DFT-r2SCAN run on ScMgZrZn in P4mm finished: logarithmic volume derivative of the magnetic moment = 3.69, modulus of hydrostatic compression = 70.7 GPa
DFT-r2SCAN run on KP4N7 in Pnma, at 300 K finished: 50% thermal conductivity accumulation frequency at 100 nm grain size = 164 cm^-1, 90% thermal conductivity accumulation frequency at 100 nm grain size = 426 cm^-1